{"formula": "cubic K2CdF6", "sg": "Fm-3m", "xc": "DFT-PBEsol", "remark": "doubtful: a missing or small moment may come from starting with too little spin, or none", "density of states within about 0.2 eV of the Fermi energy [states/eV per atom]": 0.889}
{"formula": "monoclinic CuAl6", "sg": "C2/m", "case": "at 15 GPa", "xc": "SCAN+rVV10", "density of states within about 0.2 eV of the Fermi energy [states/eV per atom]": 0.291}
{"formula": "(110)-oriented tetragonal Co2ZnGe surface", "sg": "P4/mmm", "case": "4.0 Å thick film", "xc": "r2SCAN+SOC", "density of states within about 0.2 eV of the Fermi energy [states/eV per atom]": 0.725, "maximum atom-resolved spin moment [μB]": 1.625, "maximum absolute site-resolved orbital moment m_orb [μB]": 0.080}
{"formula": "trigonal HfMoS3Te", "sg": "P3m1", "case": "(0001) biaxial strain, ε = +0.8%", "xc": "optPBE-vdW", "density of states within about 0.2 eV of the Fermi energy [states/eV per atom]": 0.345, "ΔE vs. the undeformed cell [meV per atom]": 1.547, "mean in-plane stress (negative in compression) [GPa]": 1.475}
{"formula": "hexagonal ScTaPt4Ga2", "sg": "P-6m2", "xc": "r2SCAN+SOC", "density of states within about 0.2 eV of the Fermi energy [states/eV per atom]": 0.411}
{"formula": "rhombohedral vanadium aluminum carbide", "sg": "R3m", "xc": "vdW-DF3-opt2", "density of states within about 0.2 eV of the Fermi energy [states/eV per atom]": 0.542, "average v_F [10⁵ m/s]": 3.192}
{"formula": "orthorhombic AuSbS", "sg": "Pmn2_1", "xc": "DFT-r2SCAN", "remark": "doubtful: it relaxed to a cell whose proportions differ from the given one's by over 8%", "density of states within about 0.2 eV of the Fermi energy [states/eV per atom]": 0.130}
{"formula": "tetragonal Zr2AuAg", "sg": "P4mm", "xc": "WC", "density of states within about 0.2 eV of the Fermi energy [states/eV per atom]": 0.537, "average v_F [10⁵ m/s]": 4.952}
{"formula": "tetragonal Mg2Hf2Zr", "sg": "I4/mmm", "xc": "DFT-PBEsol", "density of states within about 0.2 eV of the Fermi energy [states/eV per atom]": 0.672}
{"formula": "tetragonal Mg2ZrPt3", "sg": "P4/mmm", "xc": "mBEEF", "remark": "doubtful", "density of states within about 0.2 eV of the Fermi energy [states/eV per atom]": 0.424}
{"formula": "CoAl5", "sg": "P-62m", "xc": "SCAN+rVV10", "density of states within about 0.2 eV of the Fermi energy [states/eV per atom]": 0.650}
{"formula": "orthorhombic Zr2Te", "sg": "Cmcm", "case": "+3% (010) biaxial strain, out-of-plane dimension fixed", "xc": "rev-vdW-DF2", "density of states within about 0.2 eV of the Fermi energy [states/eV per atom]": 0.793}